Computed values

Q: What does r²SCAN give for AlPdGd (No. 62)?
A: The unit cell volume is 241.5 Å³, the number of atoms in the cell is 12 and the volume per atom is 20.13 Å³.

Task: estimate the r²SCAN+rVV10 result for Al6W (No. 63).
Answer: unit cell volume 465.9 Å³ and number of atoms in the cell 28